* LaY7O12 (space group C2/c), (011) surface: DFT-r2SCAN surface χ (semilocal DFT) 1.34 eV, surface ionisation energy I at the semilocal level 5.98 eV
* NaSmCoWO6 (space group P21), (001) surface: r2SCAN+rVV10 (remark: 4f levels left out) surface χ (semilocal DFT) 2.56 eV, surface ionisation energy I at the semilocal level 3.83 eV
* KGaTe2(110) surface (space group I-42d, no. 122): r2SCAN+rVV10 (remark: about 0.4 eV more on a face of like energy) surface χ (semilocal DFT) 2.93 eV, surface ionisation energy I at the semilocal level 4.64 eV
* Pb3Bi2Se6(0001) surface (space group R-3m, no. 166): r2SCAN+rVV10 surface χ (semilocal DFT) 5.01 eV, surface ionisation energy I at the semilocal level 5.63 eV
* Ca3CdO4(010) surface (space group Cmmm, no. 65): r2SCAN+rVV10 (remark: from the mean of two faces 0.5 eV apart) surface χ (semilocal DFT) 1.17 eV, surface ionisation energy I at the semilocal level 4.63 eV
* CsNa2F3(001) surface (space group Immm, no. 71): r2SCAN+rVV10 surface χ (semilocal DFT) -0.12 eV, surface ionisation energy I at the semilocal level 6.40 eV